{"compound": "Ba3Cu2Cd2Sb4", "space_group": "P-3m1", "method": "r2SCAN+rVV10", "cell volume V [Å³]": 331.9, "number of atoms in the cell": 11, "volume per atom [Å³]": 30.17}
{"compound": "CaLu4CoO8", "space_group": "Pmc21", "method": "r2SCAN+U", "conventional cell volume (28 atoms) [Å³]": 351.7}